Calculated properties

1. RbFeF4 in Pmmn: r2SCAN+U electrons per atom (filled shells, Rb 4p) 6.0, band centre from the valence band top (filled shells, Rb 4p) -7.57 eV, electrons per atom (filled shells, Fe 3d) 5.5, band centre from the valence band top (filled shells, Fe 3d) -5.18 eV, electrons per atom (filled shells, F 2p) 5.7, band centre from the valence band top (filled shells, F 2p) -2.25 eV